{"compound": "InPd₆Sc", "space_group": "P4/mmm, No. 123", "method": "DFT-r2SCAN", "theoretical band gap [eV]": 0.00}
{"compound": "GaIrCoZr", "space_group": "F4̄3m, No. 216", "method": "DFT-r2SCAN", "formation energy [eV/atom]": -0.66}
{"compound": "Cu₂SiSe₃", "space_group": "Cm, No. 8", "system": "Imm2 ordering", "method": "PET-OMat-S (machine-learned potential)", "energy relative to the Cc order [meV/atom]": 2.157}
{"compound": "Rb₂BiMoO₈P", "space_group": "Ibca, No. 73", "system": "at T = 300 K", "method": "DFT-r2SCAN", "lattice thermal conductivity [W/(m K)]": 0.71, "isotopically pure lattice thermal conductivity [W/(m K)]": 0.71, "lattice thermal conductivity in 100 nm grains [W/(m K)]": 0.68, "lattice thermal diffusivity [mm²/s]": 0.40, "isochoric heat capacity [MJ/(m³ K)]": 1.79}
{"compound": "In₂BiKCl₆", "space_group": "R3, No. 146", "method": "DFT-HSE06", "theoretical least direct gap [eV]": 3.47, "theoretical band gap with spin-orbit coupling [eV]": 2.86, "theoretical least direct gap with spin-orbit coupling [eV]": 2.86}
{"compound": "SrO₂", "space_group": "Pa3̄, No. 205", "method": "DFT (LDA)", "lowest optical phonon at the zone centre (negative if imaginary) [cm⁻¹]": 67.22, "mean electronic relative permittivity": 3.318, "long-wavelength refractive index (mean over directions)": 1.822, "birefringence (extraordinary less ordinary index)": 0.000}
{"compound": "SrRhPF", "space_group": "P4/nmm", "method": "DFT-r2SCAN", "net magnetic moment [μB/atom]": 0.09}
{"compound": "Sn4SSeTe2", "space_group": "Cmmm", "system": "at 1 GPa", "method": "DFT-r2SCAN", "lattice constant a [Å]": 8.679, "lattice constant b [Å]": 12.25, "lattice constant c [Å]": 4.327, "density [g/cm³]": 6.070, "mean distance to the nearest neighbour [Å]": 3.023, "shortest distance from Sn to its first shell of neighbours [Å]": 2.962}
{"compound": "IrNi₂Fe", "space_group": "P4/mmm, No. 123", "method": "DFT-r2SCAN", "reflectance (450 nm) [%]": 64, "reflectance (550 nm) [%]": 67, "reflectance (633 nm) [%]": 66, "reflectance (650 nm) [%]": 66}
{"compound": "AlCuW₂", "space_group": "Pmmm, No. 47", "method": "BEEF-vdW", "lowest optical phonon at the zone centre (negative if imaginary) [cm⁻¹]": -37.19}
{"compound": "Pd₃Cs₂Se₄", "space_group": "Fmmm, No. 69", "system": "at T = 300 K", "method": "r2SCAN+rVV10", "frequency below which heat is carried in 100 nm grains (50%) [cm-1]": 42, "frequency below which heat is carried in 100 nm grains (90%) [cm-1]": 109}
{"compound": "K3Sr2UO6", "space_group": "C2/m", "method": "r2SCAN+U", "sizes of spin moments (with spin-orbit coupling, U) [μB]": 0.85, "net spin moment (with spin-orbit coupling) [μB per formula unit]": 0.94}
{"compound": "SnGaO₂F", "space_group": "P4mm, No. 99", "method": "DFT-r2SCAN", "bulk over shear modulus": 1.64, "longitudinal sound speed [km/s]": 4.36, "transverse sound speed [km/s]": 2.53, "mean sound speed [km/s]": 2.80, "Debye temperature [K]": 349, "minimum lattice thermal conductivity [W/(m K)]": 0.91}
{"compound": "Ta₆AlC₃S₆", "space_group": "C2/m, No. 12", "method": "DFT-r2SCAN", "elastic constant (C44) [GPa]": 65.6, "elastic constant (C55) [GPa]": 68.9, "elastic constant (C66) [GPa]": 106, "elastic constant (C15) [GPa]": 15.2, "elastic constant (C25) [GPa]": -8.8, "elastic constant (C35) [GPa]": 0.9}
{"compound": "(112)-oriented SnCu₃ surface", "space_group": "I4/mmm, No. 139", "system": "SnCu3-terminated, with SnCu3 beneath", "method": "DFT-r2SCAN", "work function [eV]": 4.63}
{"compound": "AgPt₄Ca₂Ge₃", "space_group": "P4̄m2, No. 115", "method": "DFT-r2SCAN", "mean Bader basin volume (Ca) [Å³]": 13.5, "mean Bader basin volume (Pt) [Å³]": 24.0, "mean Bader basin volume (Ag) [Å³]": 18.1, "mean Bader basin volume (Ge) [Å³]": 16.4}
{"compound": "BaSiAs₂", "space_group": "I4̄2d, No. 122", "method": "r2SCAN+rVV10 and r2SCAN", "largest shear thickness coupling k2 [%]": 3.7, "largest clamped film e31f [C/m²]": 0.67, "largest harvesting figure [GPa]": 3.4}
{"compound": "CeBr₃", "space_group": "Cmcm, No. 63", "method": "r2SCAN+rVV10", "electron mass (along a) [m_e]": 32}
{"compound": "Sr₈P₅Te", "space_group": "I4̄, No. 82", "method": "r2SCAN+rVV10", "field gradient Vzz (Te) [×10²¹ V/m²]": 4.96, "field gradient's asymmetry (Te)": 0.00}
{"compound": "LiK₅O₂Po", "space_group": "P4/mmm, No. 123", "method": "DFT-r2SCAN", "volume [Å³/atom]": 29.4}
{"compound": "CuNiFe4O8", "space_group": "C2/m", "method": "r2SCAN+U", "energy above hull [meV/atom]": 15, "density [g/cm³]": 5.36, "measured": "Cu0.5Ni0.5Fe2O4 (alloy, spinel, Fd-3m): density = 5.36 g/cm³ (ceramic, 298 K, X-ray density, X-ray diffraction)"}
{"compound": "(011̄)-oriented Ti₅CuS₁₀ surface", "space_group": "P1̄, No. 2", "method": "DFT-r2SCAN", "surface energy [J/m2]": 0.20}
{"compound": "PtPdRhMo", "space_group": "P4mm, No. 99", "method": "DFT-r2SCAN", "mean Bader basin volume (Mo) [Å³]": 12.5, "mean Bader basin volume (Rh) [Å³]": 15.0, "mean Bader basin volume (Pd) [Å³]": 15.0, "mean Bader basin volume (Pt) [Å³]": 16.8}
{"compound": "LiRuF6", "space_group": "P312", "method": "DFT-PBEsol", "volume [Å³/atom]": 12.1}